Calculated properties

Ba3Si4P6 (space group #11), Se_P center, site 2e at 0.1 0.25 0.41, in the growth that favours it most; r²SCAN with HSE06 band edges; ΔH_f (E_F = E_VBM + E_g/2) 0.93 eV
LiCa2C3H (space group P4/mbm), Si on C's site, site 4g at 0.36 0.86 0, in the growth that favours it most; r²SCAN with HSE06 band edges; ΔH_f (E_F = E_VBM + E_g/2) 1.79 eV